DFT results

Q: What does r2SCAN + spin-orbit coupling give for La1 Rh3 Si2 (P6/mmm) (remark: The undoped crystal's own electrons and holes change the coefficient by 10 μV/K or more up to 10²¹ per cm³ at 300 K, up to 10²¹ at 600 K and up to 10²¹ at 900 K, and the second set's often at heavier doping and lower temperature too. Those values, of which some even have their sign reversed, hang on the overlap, and on giving electrons and holes the same relaxation time)?
A: The undoped carriers of each sign (300 K) is 8.1e+21 per cm³, the undoped carriers of each sign (600 K) is 8.1e+21 per cm³ and the undoped carriers of each sign (900 K) is 8.2e+21 per cm³.

Task: estimate the r2SCAN + spin-orbit coupling result for Ag2 S1 Se2 Te1 (Cc) (remark: The undoped crystal's own electrons and holes change the coefficient by 10 μV/K or more up to 10¹⁸ per cm³ at 600 K and up to 10¹⁹ at 900 K, and the second set's often at heavier doping and lower temperature too. Those values hang on the gap, and on giving electrons and holes the same relaxation time. r2SCAN usually makes a gap too narrow. HSE06 gives these bands a gap of 1.24 eV).
Answer: undoped carriers of each sign (600 K) 7.6e+16 per cm³ and undoped carriers of each sign (900 K) 2.1e+18 per cm³

Task: estimate the r2SCAN + spin-orbit coupling result for As1 In1 Pt5 (P4/mmm) (remark: The undoped crystal's own electrons and holes change the coefficient by 10 μV/K or more up to 10²⁰ per cm³ at 300 K, up to 10²¹ at 600 K and up to 10²¹ at 900 K, and the second set's often at heavier doping and lower temperature too. Those values, of which some even have their sign reversed, hang on the overlap, and on giving electrons and holes the same relaxation time. r2SCAN can close a real gap. HSE06 gives these bands no gap).
Answer: undoped carriers of each sign (300 K) 1.2e+21 per cm³, undoped carriers of each sign (600 K) 1.3e+21 per cm³ and undoped carriers of each sign (900 K) 1.4e+21 per cm³

Q: What does HSE06 + spin-orbit coupling give for 3R-MoSeS (R3m)?
A: The undoped carriers of each sign (900 K) is 4.3e+16 per cm³.

Q: What does r2SCAN + spin-orbit coupling give for Cl3 Nb1 Se1 (P2/c) (remark: The undoped crystal's own electrons and holes change the coefficient by 10 μV/K or more up to 10¹⁹ per cm³ at 900 K, and the second set's often at heavier doping and lower temperature too. Those values hang on the gap, and on giving electrons and holes the same relaxation time. r2SCAN usually makes a gap too narrow. HSE06 gives these bands a gap of 1.81 eV)?
A: The undoped carriers of each sign (600 K) is 1.5e+16 per cm³ and the undoped carriers of each sign (900 K) is 9.3e+17 per cm³.

Q: What does HSE06 + spin-orbit coupling give for Ba2SrBi2 (Cmc21)?
A: The undoped carriers of each sign (600 K) is 6.6e+15 per cm³ and the undoped carriers of each sign (900 K) is 2.6e+17 per cm³.

Q: What does HSE06 + spin-orbit coupling give for BaPt2P3 (P21/c)?
A: The undoped carriers of each sign (300 K) is 2.9e+15 per cm³, the undoped carriers of each sign (600 K) is 9.4e+17 per cm³ and the undoped carriers of each sign (900 K) is 9.7e+18 per cm³.

Q: What does HSE06 + spin-orbit coupling give for Ba2AlTe4 (P21/m)?
A: The undoped carriers of each sign (300 K) is 1.8e+21 per cm³, the undoped carriers of each sign (600 K) is 1.8e+21 per cm³ and the undoped carriers of each sign (900 K) is 1.8e+21 per cm³.

Task: estimate the HSE06 + spin-orbit coupling result for Bi2 Se5 Sn2 (P-3m1).
Answer: undoped carriers of each sign (300 K) 5.4e+17 per cm³, undoped carriers of each sign (600 K) 9e+18 per cm³ and undoped carriers of each sign (900 K) 3.3e+19 per cm³

Q: What does r2SCAN + spin-orbit coupling give for Bi2 Ge3 S6 (C2/m) (remark: The undoped crystal's own electrons and holes change the coefficient by 10 μV/K or more up to 10¹⁸ per cm³ at 300 K, up to 10¹⁹ at 600 K and up to 10²⁰ at 900 K, and the second set's often at heavier doping and lower temperature too. Those values, of which some even have their sign reversed, hang on the gap, and on giving electrons and holes the same relaxation time. r2SCAN usually makes a gap too narrow. HSE06 gives these bands a gap of 0.38 eV)?
A: The undoped carriers of each sign (300 K) is 2.9e+17 per cm³, the undoped carriers of each sign (600 K) is 5.7e+18 per cm³ and the undoped carriers of each sign (900 K) is 2.5e+19 per cm³.

Q: What does HSE06 + spin-orbit coupling give for Mg1 Si1 Sr1 (Pnma)?
A: The undoped carriers of each sign (300 K) is 1.2e+16 per cm³, the undoped carriers of each sign (600 K) is 1.2e+18 per cm³ and the undoped carriers of each sign (900 K) is 8.6e+18 per cm³.

Task: estimate the r2SCAN + spin-orbit coupling result for Heusler Fe2TiSi (remark: The undoped crystal's own electrons and holes change the coefficient by 10 μV/K or more up to 10¹⁸ per cm³ at 600 K and up to 10¹⁹ at 900 K, and the second set's often at heavier doping and lower temperature too. Those values hang on the gap, and on giving electrons and holes the same relaxation time).
Answer: undoped carriers of each sign (600 K) 2.3e+17 per cm³ and undoped carriers of each sign (900 K) 6.2e+18 per cm³

Task: estimate the r2SCAN + spin-orbit coupling result for orthorhombic silver indium selenide (remark: The undoped crystal's own electrons and holes change the coefficient by 10 μV/K or more up to 10¹⁸ per cm³ at 600 K and up to 10¹⁹ at 900 K, and the second set's often at heavier doping and lower temperature too. Those values, of which some even have their sign reversed, hang on the gap, and on giving electrons and holes the same relaxation time. r2SCAN usually makes a gap too narrow. HSE06 gives these bands a gap of 0.99 eV).
Answer: undoped carriers of each sign (300 K) 2.9e+14 per cm³, undoped carriers of each sign (600 K) 1.1e+17 per cm³ and undoped carriers of each sign (900 K) 1.1e+18 per cm³

Task: estimate the r2SCAN + spin-orbit coupling result for Ca3W2N6 (I4/mmm) (remark: The undoped crystal's own electrons and holes change the coefficient by 10 μV/K or more up to 10²¹ per cm³ at 300 K, up to 10²¹ at 600 K and up to 10²¹ at 900 K, and the second set's often at heavier doping and lower temperature too. Those values hang on the overlap, and on giving electrons and holes the same relaxation time. r2SCAN can close a real gap. HSE06 gives these bands no gap).
Answer: undoped carriers of each sign (300 K) 7.6e+20 per cm³, undoped carriers of each sign (600 K) 7.7e+20 per cm³ and undoped carriers of each sign (900 K) 8e+20 per cm³

Task: estimate the HSE06 + spin-orbit coupling result for Na2CdSn (P63/mmc).
Answer: undoped carriers of each sign (300 K) 5.9e+19 per cm³, undoped carriers of each sign (600 K) 7.5e+19 per cm³ and undoped carriers of each sign (900 K) 9.9e+19 per cm³

Q: What does HSE06 + spin-orbit coupling give for orthorhombic distrontium silicide (Pnma)?
A: The undoped carriers of each sign (600 K) is 1.7e+16 per cm³ and the undoped carriers of each sign (900 K) is 5.9e+17 per cm³.

Q: What does HSE06 + spin-orbit coupling give for Cd1 O2 Zn1 (Pmn21)?
A: The undoped carriers of each sign (900 K) is 7.7e+15 per cm³.